{"formula": "TbMn6Sn6", "sg": "P6/mmm", "xc": "r²SCAN", "real part ε_1 of the complex permittivity for 633 nm light": -3.8, "ε_2 at 633 nm": 19}
{"formula": "Fe2RuSi", "sg": "F-43m", "xc": "r²SCAN", "real part ε_1 of the complex permittivity for 633 nm light": 15, "ε_2 at 633 nm": 43}
{"formula": "IrPtZn2", "sg": "P4/mmm", "xc": "r²SCAN", "real part ε_1 of the complex permittivity for 633 nm light": -1.8, "ε_2 at 633 nm": 20}
{"formula": "La3AgAl3Si2", "sg": "P-62m", "xc": "r²SCAN", "real part ε_1 of the complex permittivity for 633 nm light": 2.8, "ε_2 at 633 nm": 28}